| Compound | Space group | System | Theory | Change in total magnetization [μB] |
|---|---|---|---|---|
| PbSnS3 | Pnma | neutral Pb vacancy, Pb-rich | r2SCAN+rVV10 | 0.0 |